RhPd3B2 in Pm by r2SCAN meta-GGA → calculated energy band gap 0.00 eV
Pb4HgS5 in I4, #79 by HSE06 hybrid DFT → calculated energy band gap 1.03 eV
SrCoI4 in I4_1/amd, #141 by r2SCAN+U+rVV10 → calculated energy band gap 2.54 eV
C8H6Se2 in P2_1/c, #14 by TPSSh → calculated energy band gap 3.00 eV
Cs2Sn(PO4)2 in P-3 by r2SCAN meta-GGA → calculated energy band gap 4.65 eV
HfZr5N3 in Cmmm, #65 by HSE06 hybrid DFT → calculated energy band gap 0.00 eV
CaLaCuTe2Se in Cmcm, #63 by HSE06 hybrid DFT → calculated energy band gap 1.19 eV
Pb2AlNbO6 in Fm-3m, #225 by DSH → calculated energy band gap 4.52 eV
Cs2Cu2Cl2IBr in Amm2 by HSE06 hybrid DFT → calculated energy band gap 3.30 eV
TlCrSnCl6 in P312, #149 by HSE06 hybrid DFT → calculated energy band gap 2.52 eV
B2Al3As5 in I-4m2, #119 by HSE06 hybrid DFT → calculated energy band gap 1.25 eV
Ba2ZrSe4 in I4/mmm, #139 by HSE06 hybrid DFT → calculated energy band gap 0.90 eV